Calculated properties

| crystal | symmetry | method | remark | result |
|---|---|---|---|---|
| CdZnHfSe4 | I-4, no. 82 | PET-OMat-S (machine-learned potential) | - | unit cell volume (14 atoms) 407.9 Å³ |
| K3Cu3As2 | R-3m | r2SCAN | - | unit cell volume (hexagonal axes, 24 atoms) 586.8 Å³ |
| Ta2Mn2Fe | I4/mmm, no. 139 | r2SCAN | - | cell volume 150.3 Å³; number of atoms in the cell 10 |
| Rb4Cd2PbGe | Amm2 | r2SCAN | - | unit-cell volume 644.6 Å³; number of formula units Z 2 |
| ordered Hf0.5Zr1.5NbN3 | P-6m2, no. 187 | r2SCAN | - | unit-cell volume 137.7 Å³; number of atoms in the cell 12 |
| ZrFeRhGa | F-43m | SCAN | - | cell volume V 232.4 Å³; number of atoms in the cell 16 |
| In2AlN2As | P3m1, no. 156 | PET-OMat-S (machine-learned potential) | - | unit cell volume (Z = 1) 107.2 Å³ |
| YMgAuO3 | C2/m, no. 12 | r2SCAN | - | unit cell volume (24 atoms) 380.2 Å³ |
| Sr2SnS3 | C2/c, no. 15 | r2SCAN | - | unit-cell volume 649.2 Å³; number of formula units Z 4 |
| ZrIn | Pm-3m, no. 221 | vdW-DF-cx | - | unit cell volume 43.70 Å³; number of formula units Z 1; volume per atom 21.85 Å³ |
| Cu3Sc3SiSe8 | P-4, no. 81 | HSE06 | - | volume of the unit cell 376.2 Å³; number of formula units Z 1 |
| CuZr | Cm, no. 8 | EAM (force field) | doubtful: it relaxed to a cell whose proportions differ from the given one's by over 8% | unit cell volume (16 atoms) 291.0 Å³; volume per atom 18.19 Å³ |
| Sr2CdIrO6 | P21/c, no. 14 | r2SCAN | - | unit cell volume 271.4 Å³; number of formula units Z 2; volume per atom 13.57 Å³ |
| YbHf2O4S | Cmcm, no. 63 | r2SCAN | - | conventional cell volume 438.4 Å³; number of atoms in the cell 32; volume per atom 13.70 Å³ |
| Ti3WRu2 | P4/mmm, no. 123 | vdW-DF3-opt2 | - | unit cell volume (Z = 1) 88.71 Å³ |
| ordered CdSe0.75S0.25 | P-43m, no. 215 | Stillinger-Weber (force field) | - | cell volume V (8 atoms) 215.6 Å³ |
| AgHg2InSe4 | I-42m, no. 121 | HSE06 | - | cell volume V 461.8 Å³; number of atoms in the cell 16 |
| Ti2Fe2CoIrAl2 | P-4m2 | r2SCAN | - | unit cell volume 100.6 Å³; number of formula units Z 1 |
| Ga5InSb4As2 | P1, no. 1 | PET-OMat-S (machine-learned potential) | - | unit cell volume 346.0 Å³; number of formula units Z 1 |
| Pb2Cu2S2F3 | P4/nmm | r2SCAN | - | unit-cell volume (Z = 2) 314.1 Å³ |
| InScNP | P3m1, no. 156 | PBE | - | conventional cell volume 79.38 Å³; number of formula units Z 1 |
| MnFe2ZnN | P4/mmm, no. 123 | optB88-vdW | - | unit cell volume 53.30 Å³; number of formula units Z 1 |
| BaLaCuBO5 | P4bm, no. 100 | PBEsol | - | unit-cell volume (Z = 2) 228.3 Å³ |
| Sr2FeO2F2 | I4/mmm | HSE03 | - | cell volume V (Z = 2) 208.8 Å³ |